DFT results

A (010) slab of C8H8Br2CoN2S2 (C2/c) (top layer 2 Br, then 4 H) was studied in r2SCAN+rVV10, where its shift of the outer Br atoms toward the vacuum, relative to the slab midplane equals 0.01 Å. The (010) surface of RhSbP (P21/c) (ending in SbP over Rh) was studied in r2SCAN, where its shift of the outer Sb atoms toward the vacuum, relative to the slab midplane equals 0.09 Å and its shift of the outer P atoms toward the vacuum, relative to the slab midplane equals -0.05 Å. Within r2SCAN, a (010) slab of TiSnO4 (Cm) (top layer O, then TiSnO2) is found to have a shift of the outer O atoms toward the vacuum, relative to the slab midplane of 0.03 Å. Within r2SCAN, a (001) slab of Sc3Pt2Au (P4/mmm) (top layer a half-occupied layer of Au, then Sc) is found to have a shift of the outer Au atoms toward the vacuum, relative to the slab midplane of -0.16 Å. Within r2SCAN, a (110) slab of cubic rhenium(VI) oxide (Pm-3m) (top layer a half-occupied layer of O, then ReO) is found to have a shift of the outer O atoms toward the vacuum, relative to the slab midplane of 0.00 Å. A (001) slab of α-Co3Sn2 (top layer Sn, then 3 Co) was studied in r2SCAN, where its shift of the outer Sn atoms toward the vacuum, relative to the slab midplane equals 0.13 Å. A (010) slab of La2Mg4RhIr (Amm2) (top layer La2Mg4RhIr, then La2Mg4RhIr) was studied in r2SCAN, where its shift of the outer Ir atoms toward the vacuum, relative to the slab midplane equals -0.32 Å, its shift of the outer Mg atoms toward the vacuum, relative to the slab midplane equals 0.04 Å, its shift of the outer Rh atoms toward the vacuum, relative to the slab midplane equals -0.16 Å and its shift of the outer La atoms toward the vacuum, relative to the slab midplane equals -0.05 Å. A (102) slab of PrZnSbO (P4/nmm) (top layer ZnO, then Sb) was studied in r2SCAN, where its shift of the outer O atoms toward the vacuum, relative to the slab midplane equals -0.20 Å and its shift of the outer Zn atoms toward the vacuum, relative to the slab midplane equals -0.37 Å. Within r2SCAN+U, a (001) slab of BaCo3O6 (C2/m) (top layer a half-occupied layer of Ba, then 3 O) is found to have a shift of the outer Ba atoms toward the vacuum, relative to the slab midplane of -0.36 Å. Within r2SCAN, the (11-1) surface of YAg(CO3)2 (C2/c) (ending in O over CO, O, Ag, O and YCO2) is found to have a shift of the outer O atoms toward the vacuum, relative to the slab midplane of -0.79 Å. A (110) slab of C10H8CoN2S2 (C2/c) (top layer H, then H, C, C, H, CoN, N, CH, C, S and C2S) was studied in r2SCAN+rVV10, where its shift of the outer H atoms toward the vacuum, relative to the slab midplane equals -0.26 Å. A (2-1-11) slab of Ti6O (P-31m) (top layer 3 Ti, then O) was studied in r2SCAN, where its shift of the outer Ti atoms toward the vacuum, relative to the slab midplane equals -0.10 Å. The (001) surface of La2Zn2O5 (Pnma) (ending in 2 O over 2 O, O and Zn) was studied in r2SCAN, where its shift of the outer O atoms toward the vacuum, relative to the slab midplane equals -2.35 Å. Within r2SCAN, the (110) surface of Ru2MnAl (Fm-3m) (ending in Ru2MnAl over Ru2MnAl) is found to have a shift of the outer Al atoms toward the vacuum, relative to the slab midplane of 0.03 Å, a shift of the outer Mn atoms toward the vacuum, relative to the slab midplane of 0.03 Å and a shift of the outer Ru atoms toward the vacuum, relative to the slab midplane of -0.07 Å. Within r2SCAN, a (001) slab of Ba10Cu5O17 (P-1) (top layer a half-occupied layer of Cu, then O and BaO) is found to have a shift of the outer Cu atoms toward the vacuum, relative to the slab midplane of -0.49 Å. A (0001) slab of TlScMo2O8 (P-3m1) (top layer a half-occupied layer of Tl, then O) was studied in r2SCAN, where its shift of the outer Tl atoms toward the vacuum, relative to the slab midplane equals -0.23 Å. A (100) slab of Co3Pt5 (P4/mmm) (top layer a half-occupied layer of Co2Pt2, then CoPt3) was studied in r2SCAN, where its shift of the outer Co atoms toward the vacuum, relative to the slab midplane equals -0.31 Å and its shift of the outer Pt atoms toward the vacuum, relative to the slab midplane equals -0.42 Å. Within r2SCAN, a (001) slab of SrFeCoGe2 (I-4m2) (top layer a half-occupied layer of Sr, then Ge) is found to have a shift of the outer Sr atoms toward the vacuum, relative to the slab midplane of -0.23 Å. Within r2SCAN+U, the (011) surface of Co3(BO3)2 (Pnnm) (ending in O over CoO) is found to have a shift of the outer O atoms toward the vacuum, relative to the slab midplane of -0.13 Å. Within r2SCAN, a (101) slab of Pd5GaP (P4/mmm) (top layer a half-occupied layer of Pd, then Pd and Pd) is found to have a shift of the outer Pd atoms toward the vacuum, relative to the slab midplane of -0.19 Å. The (001) surface of Hf2Nb2C3 (C2/m) (ending in Nb over C) was studied in r2SCAN, where its shift of the outer Nb atoms toward the vacuum, relative to the slab midplane equals -0.14 Å. Within r2SCAN, a (111) slab of CoGa3 (P42/mnm) (top layer a half-occupied layer of Ga, then Ga) is found to have a shift of the outer Ga atoms toward the vacuum, relative to the slab midplane of -0.05 Å. A (101) slab of SrMgPd (Pnma) (top layer SrPd, then Sr) was studied in r2SCAN, where its shift of the outer Pd atoms toward the vacuum, relative to the slab midplane equals -0.34 Å and its shift of the outer Sr atoms toward the vacuum, relative to the slab midplane equals 0.13 Å. A (10-10) slab of BaSb2O6 (barium metaantimonate) (P-31m) (top layer a half-occupied layer of BaO2, then Sb) was studied in r2SCAN, where its shift of the outer O atoms toward the vacuum, relative to the slab midplane equals 0.00 Å and its shift of the outer Ba atoms toward the vacuum, relative to the slab midplane equals -0.10 Å. A (210) slab of NiAsSe (P213) (top layer Se (out of AsSe), then a half-occupied layer of Ni, As (out of AsSe) and Ni) was studied in r2SCAN, where its shift of the outer Se atoms toward the vacuum, relative to the slab midplane equals -0.01 Å. Within r2SCAN, a (100) slab of YFe4Ge2 (P42/mnm) (top layer Ge, then Fe) is found to have a shift of the outer Ge atoms toward the vacuum, relative to the slab midplane of 0.02 Å. A (100) slab of La4As2O3S6 (Iba2) (top layer AsS, then S, S and La) was studied in r2SCAN, where its shift of the outer S atoms toward the vacuum, relative to the slab midplane equals -0.19 Å and its shift of the outer As atoms toward the vacuum, relative to the slab midplane equals -0.39 Å. Within r2SCAN, the (103) surface of ErCu2Si2 (I4/mmm) (ending in Cu over Si) is found to have a shift of the outer Cu atoms toward the vacuum, relative to the slab midplane of -0.31 Å. The (10-10) surface of Mn3Sn2Ge (P6/mmm) (ending in half a plane of MnGe over Sn) was studied in r2SCAN, where its shift of the outer Mn atoms toward the vacuum, relative to the slab midplane equals 0.14 Å and its shift of the outer Ge atoms toward the vacuum, relative to the slab midplane equals -0.08 Å. A (103) slab of Ba2NbO4 (I4/mmm) (top layer a half-occupied layer of O, then O and Ba) was studied in r2SCAN, where its shift of the outer O atoms toward the vacuum, relative to the slab midplane equals -0.28 Å. A (010) slab of Sr2AgAuO4 (C2/m) (top layer a half-occupied layer of Sr, then O) was studied in r2SCAN, where its shift of the outer Sr atoms toward the vacuum, relative to the slab midplane equals -0.28 Å. Within r2SCAN, a (001) slab of WO3 (tungstia) (P21/c) (top layer O, then WO2) is found to have a shift of the outer O atoms toward the vacuum, relative to the slab midplane of 0.18 Å.